{"compound": "tetragonal NiPt₂Ga₄", "space_group": "P4/mmm", "method": "r2SCAN", "magnetic moment [μB/formula unit]": 0.00}
{"compound": "orthorhombic AlVO₃", "space_group": "Pnma", "method": "r2SCAN+U", "magnetic moment [μB/formula unit]": 2.0}
{"compound": "tetragonal BaSnGeH", "space_group": "P4/nmm", "method": "r2SCAN+rVV10", "magnetic moment [μB/formula unit]": 0.00}
{"compound": "monoclinic Cu₂MnSiS₃Se", "space_group": "Cm", "method": "r2SCAN", "remark": "another spin order may be lower", "magnetic moment [μB/formula unit]": 5.00}
{"compound": "tetragonal PuIrIn₅", "space_group": "P4/mmm", "method": "r2SCAN", "magnetic moment [μB/formula unit]": 0.00}
{"compound": "perovskite RbFeF₃", "method": "LDA", "remark": "not the ground state", "magnetic moment [μB/formula unit]": 0.00}
{"compound": "tetragonal BaFe₂HfO₆", "space_group": "P4/mmm", "method": "SCAN", "remark": "doubtful; another spin order may be lower", "magnetic moment [μB/formula unit]": 7.84}
{"compound": "monoclinic TiWCo₂Si₄", "space_group": "P2/m", "method": "mBEEF", "remark": "another spin order may be lower", "magnetic moment [μB/formula unit]": 1.17}
{"compound": "Mg2Ni2Sn", "space_group": "P-3m1", "method": "r2SCAN+rVV10", "magnetic moment [μB/formula unit]": 0.00}
{"compound": "hexagonal EuMgZn", "space_group": "P6̄2m", "method": "r2SCAN", "magnetic moment [μB/formula unit]": 7.79}
{"compound": "BaCaTi2O6", "space_group": "Pmm2", "method": "r2SCAN", "magnetic moment [μB/formula unit]": 0.00}
{"compound": "La2WO5(O2)", "space_group": "P21", "method": "r2SCAN+rVV10", "magnetic moment [μB/formula unit]": 0.00}
{"compound": "monoclinic MnFeP₂", "space_group": "Cc", "method": "r2SCAN", "remark": "another spin order may be lower", "magnetic moment [μB/formula unit]": 2.00}
{"compound": "hexagonal Mn₅Si₃B", "space_group": "P6₃/mcm", "method": "r2SCAN", "magnetic moment [μB/formula unit]": 12.48}
{"compound": "tetragonal tungsten bronze Ba₃Ta₅O₁₅", "method": "r2SCAN", "magnetic moment [μB/formula unit]": 0.00}
{"compound": "IrB2", "space_group": "Pmmn", "method": "HSE06", "magnetic moment [μB/formula unit]": 0.00}
{"compound": "tetragonal La₅AcIn₂", "space_group": "I4/mmm", "method": "r2SCAN", "magnetic moment [μB/formula unit]": 0.00}
{"compound": "trigonal Cs₂Ag₃BH₄", "space_group": "P3m1", "method": "r2SCAN+rVV10", "magnetic moment [μB/formula unit]": 0.00}
{"compound": "hexagonal SrPt₃Ge₂", "space_group": "P6/mmm", "method": "r2SCAN", "magnetic moment [μB/formula unit]": 0.00}
{"compound": "tetragonal Ba₂CaH₆", "space_group": "I4/mmm", "method": "r2SCAN", "magnetic moment [μB/formula unit]": 0.00}
{"compound": "tetragonal LaFeSi", "space_group": "P4/nmm", "method": "r2SCAN", "magnetic moment [μB/formula unit]": 0.00}
{"compound": "tetragonal TaMo₄Si", "space_group": "P4₂/mmc", "method": "r2SCAN", "magnetic moment [μB/formula unit]": 0.00}
{"compound": "Cd4AlPTe4", "space_group": "Cm", "method": "r2SCAN+rVV10", "magnetic moment [μB/formula unit]": 0.00}
{"compound": "SnGe2O6", "space_group": "P42/mnm", "method": "r2SCAN+rVV10", "magnetic moment [μB/formula unit]": 0.00}